DFT-PBEsol predicts that LaNi2Rh5B2 (lanthanum nickel rhodium boride) (space group Cmmm, No. 65) has a volume of the conventional unit cell (20 atoms) of 256.6 Å³.